BaCa5Te6 (space group C2/m, #12) / HSE06 / electronic contribution to the dielectric constant: 5.75 / refr. index: 2.40 / optical birefringence: 0.001 / reflectivity below the band gap: 0.169 / electronic polarisability: 59.4 Å³ per formula unit
ordered LiZnAs0.5P0.5 (space group Cm, #8) / r2SCAN+D3(BJ)-ATM / calculated band-gap energy: 1.4 eV
B4P3Bi (space group Amm2, #38) / SevenNet-l3i5 (machine-learned potential) / incompressibility: 133 GPa
Zr2InN (space group P63/mmc), +1.5% uniaxial strain along [0001], other dimensions held / PET-OMat-S (machine-learned potential) / min. optical phonon freq. at Γ (imag. as negative): 60.63 cm-1
cementite-type Cr3C / r²SCAN / first-neighbor distance r(Cr–C): 2.05 angstrom
cubic GaAs(100)/cubic NaCl(100) / r2SCAN+rVV10 / work of separation: 0.403 J m-2 / minimum atom–atom distance between film and substrate: 2.98 angstrom / interface dipole barrier: 0.978 eV
TiVC2 (space group P63/mmc, #194) / r²SCAN / incompressibility: 281 GPa
NaZr2VF11 (space group C2/m, #12) / r2SCAN+U / magnetic moment: 0.0 μB/atom
AuIn2 (space group Fm-3m, #225), (110) biaxial strain, ε = +1.5% / PET-MAD-S 1.6 (machine-learned potential) / elastic strain energy: 2.107 meV atom⁻¹ / average in-plane stress (tensile positive): 0.953 GPa
KGdCu2F8 (space group I422, #97) / r2SCAN shifted to the HSE06 gap / direct optical absorption onset E_onset at 1 μm⁻¹: 5.62 eV / calculated absorption onset relative to the band gap: 0.06 eV / direct optical absorption onset E_onset at 10 μm⁻¹: 5.75 eV / absorption coefficient at 589 nm from direct transitions: 0.00 per μm / ideal PCE at 0.5 μm absorber thickness (direct transitions only): 0.0 %
Mg8Rh2Cu (space group C2/m) / r²SCAN / ε_1 at 633 nm: -6.3 / imaginary part of the dielectric function at 633 nm: 18
HgSi3C3 (space group Pm-3n, #223) / r²SCAN / mean atomic volume: 12 Å3/atom
rhombohedral Sb(0001)/stannite Cu2CdGeTe4(110) stack / r2SCAN+rVV10 with HSE06 band edges (remark: this method failed a lab check: a barrier's change between two metals on one substrate) / Schottky barrier height for electrons: -0.04 eV / Schottky barrier height for holes: 0.56 eV
MoPd5 (space group P-62m) / PBEsol / ρ(300 K): 46 μΩ-cm
Ca2Pt3ZnAl4 (space group P-4m2, #115) / r²SCAN / DOS at E_F: 0.48 per eV per atom
C5H10ErNO8 (space group P21, #4) / r²SCAN (remark: signs depend on the cell's orientation) / second harmonic generation (SHG) coefficient d22: -0.36 pm/V / second harmonic generation (SHG) coefficient d23: 0.22 pm/V / second harmonic generation (SHG) coefficient d16: 0.16 pm/V / second harmonic generation (SHG) coefficient d14: -0.15 pm/V